First-principles data

Within PBEsol, Ta2OsIr in P4/mmm, #123 is found to have a ΔH_f of -0.38 eV atom⁻¹. Zr3BTe in Cmcm was studied in r2SCAN, where its Fermi-level DOS projected onto Zr 4d orbitals (per eV per Zr atom) equals 0.54, its Fermi-level DOS projected onto B 2p orbitals (per eV per B atom) equals 0.12, its Fermi-level DOS projected onto Te 5s orbitals (per eV per Te atom) equals 0.008 and its Fermi-level DOS projected onto Te 5p orbitals (per eV per Te atom) equals 0.052. Within r2SCAN, WFe4Al5 in P4/mmm, #123 (remark: metallic, and in good metals electrons carry most of the heat) is found to have a B/G of 2.08, a longitudinal sound velocity of 6.04 km/s, a transverse acoustic velocity of 3.27 km/s, an average sound velocity of 3.65 km/s, a θ_Debye of 459 K and a κ_ph,min of 1.2 W m-1 K-1. Within HSE06, Ba2AgMg4Al3 in P-4m2, #115 (remark: without LO-TO splitting) is found to have a highest optical phonon frequency at Γ of 279 cm⁻¹. The (100) surface plane of ordered Hf0.5Ti0.5Nb in F-43m, #216 was studied in PBEsol, where its γ_surf equals 2.03 J m⁻². TaNbIr2Ge2 in Pm was studied in r2SCAN, where its K_0 equals 211 GPa. Mg4GaBi2 in P1 was studied in r2SCAN, where its total DOS at the Fermi energy calculated with SOC equals 0.15 per eV per atom. Within r2SCAN, ordered Ba1.5Sr0.5Sn in Ibam, #72 (at 300 K) is found to have a wavenumber below which modes carry 50% of the heat in a polycrystal with 100 nm grains of 39 cm⁻¹ and a wavenumber below which modes carry 90% of the heat in a polycrystal with 100 nm grains of 110 cm⁻¹. KLiPa2S5 in I4/mcm was studied in r2SCAN, where its size of the spin moment per protactinium atom with spin-orbit interaction included equals 0.72 Bohr magnetons and its total spin moment (SOC included) equals 1.87 μB per formula unit. Holes in AgMg2GaSe4 in I-42m was studied in r2SCAN + spin-orbit coupling, where its thermopower at 600 K for a doping level of 1e+18 cm⁻³ equals 758 μV K⁻¹, its thermopower at 600 K for a doping level of 1e+19 cm⁻³ equals 560 μV K⁻¹, its thermopower at 600 K for a doping level of 1e+20 cm⁻³ equals 364 μV K⁻¹ and its thermopower at 600 K for a doping level of 1e+21 cm⁻³ equals 178 μV K⁻¹. The (100) surface plane of YSc2ZrSb2 in I4mm, #107 (8.3 Å film) was studied in HSE12s (remark: doubtful: it includes the strain energy of another functional's geometry), where its γ_surf equals 1.19 J m⁻². UMn6Ge6 in Immm, #71 was studied in r2SCAN (remark: the magnetic order is undecided), where its maximum local magnetic moment equals 2.60 Bohr magnetons, its magnetisation μ_0M equals 0.706 T, its magnitude of the spin polarization at the Fermi level equals 15 % and its ferromagnetic stabilization energy relative to the lowest competing magnetic order equals -25 meV per magnetic atom.